DFT results

Formula & Symmetry & Functional & Result \\
\hline
Cd2Mn3O8 & C2/m & r2SCAN+U & cell volume V (Z = 2) 293.3 Å³ \\
YCuTe2 & P2/m & r2SCAN+rVV10 & cell volume (Z = 2) 219.9 Å³ \\
Sc$_5$NiSi$_3$ & P6$_3$/mcm & GGA-PBE & volume of the unit cell (18 atoms) 332.3 Å³ \\
ZrSnSe4 & P2/m & PBE+D3(BJ) & cell volume V (Z = 1) 151.1 Å³ \\
c-BAs & - & GGA-PBEsol & unit cell volume 109.1 Å³; number of formula units Z 4 \\
In$_2$GaAlN$_4$ & Fmm2 & PET-OMat-S+D3(BJ) (machine-learned potential) & volume of the unit cell 842.6 Å³; number of formula units Z 8 \\
Th$_3$Si$_2$ & P4/mbm & vdW-DF-cx & cell volume V 250.0 Å³; number of atoms in the cell 10 \\
calcite-type InBO$_3$ & R$\bar{3}$c & r2SCANh & cell volume (hexagonal axes) 312.0 Å³; number of formula units Z 6 \\
Y$_3$ZrN$_4$ & Cmmm & r²SCAN & cell volume (16 atoms) 221.4 Å³; volume per atom 13.84 Å³ \\
TiVC$_2$ & R$\bar{3}$m & GGA-PBEsol & volume of the conventional unit cell (hexagonal axes, 12 atoms) 111.1 Å³ \\
Mg$_4$PtCu & I422 & LDA & unit cell volume 206.4 Å³; number of formula units Z 2 \\
InB$_4$N$_3$As$_2$ & R3m & HSE06 & unit cell volume (hexagonal axes, Z = 3) 325.7 Å³ \\
rocksalt CsF & Fm$\bar{3}$m & HSEsol & cell volume (8 atoms) 210.1 Å³ \\
layered hexagonal MgMoN$_2$ & - & r²SCAN & unit cell volume 77.04 Å³; number of atoms in the cell 8 \\
CrV$_2$Te$_4$ & C2/m & r²SCAN & unit cell volume (14 atoms) 344.7 Å³ \\
Ca$_4$CoSe$_5$ & R$\bar{3}$m & r²SCAN & cell volume (hexagonal axes) 729.0 Å³; number of atoms in the cell 30; volume per atom 24.30 Å³ \\
LaRuAuGa$_2$ & P4/nmm & HSE06 & cell volume V 200.4 Å³; number of atoms in the cell 10 \\
GaAl$_3$As$_4$ & Pmm2 & r²SCAN & unit cell volume (8 atoms) 182.9 Å³; volume per atom 22.86 Å³ \\
LaAg4Ga2 & I4/mmm & GGA-PBEsol & volume of the conventional unit cell 263.5 Å³; number of atoms in the cell 14; volume per atom 18.82 Å³ \\
Pd$_3$Cu$_4$ & Immm & GGA-PBEsol & cell volume 179.3 Å³; number of atoms in the cell 14 \\
SnSi2Ge3 & P3m1 & PET-OMAD-S (machine-learned potential) & unit-cell volume 141.0 Å³; number of formula units Z 1 \\
Ni$_9$ZnIn$_2$ & P4/mmm & GGA-PBEsol & volume of the conventional unit cell (12 atoms) 143.7 Å³ \\
Li2CuBr3 & P-3m1 & GGA-PBEsol & unit cell volume 115.9 Å³; number of atoms in the cell 6; volume per atom 19.31 Å³ \\
dolomite-type CaB$_2$SnO$_6$ & - & GGA-PBEsol & conventional cell volume (hexagonal axes) 330.8 Å³; number of atoms in the cell 30 \\
PdPtSi & P$\bar{6}$2m & GGA-PBEsol & volume of the unit cell 128.3 Å³; number of atoms in the cell 9 \\
Al$_3$NAs$_2$ & P3m1 & PET-OMat-S (machine-learned potential) & unit cell volume 226.0 Å³; number of formula units Z 2 \\
HfZrTi$_2$Si$_8$ & Amm2 & GGA-PBEsol & unit cell volume (24 atoms) 360.3 Å³; volume per atom 15.01 Å³ \\
PbAlO$_3$ & Pm$\bar{3}$m & GGA-PBEsol & conventional cell volume 53.66 Å³; number of atoms in the cell 5 \\
VCo$_2$Al & Fm$\bar{3}$m & PET-OMat-S (machine-learned potential) & unit cell volume (16 atoms) 190.3 Å³; volume per atom 11.90 Å³ \\
La3InO6 & Cmc21 & r2SCANh & volume of the conventional unit cell (Z = 4) 655.2 Å³ \\
Mo$_6$Mn$_6$P$_7$ & P$\bar{6}$ & r²SCAN & cell volume V 260.9 Å³; number of atoms in the cell 19 \\
YAlSi$_3$ & Imma & GGA-PBEsol & unit cell volume 339.2 Å³; number of atoms in the cell 20; volume per atom 16.96 Å³ \\